First-principles data

palmierite-type Ba3Nb2O8, -1% biaxial strain parallel to (0001) by PBEsol → me* 0.43 m₀
BaLa2(Te3O8)(TeO3)2 (C2/c) by r²SCAN → mean Bader charge on barium atoms 1.67 e, mean Bader charge on lanthanum atoms 2.28 e, mean Bader charge on tellurium atoms 2.31 e, mean Bader charge on oxygen atoms -1.27 e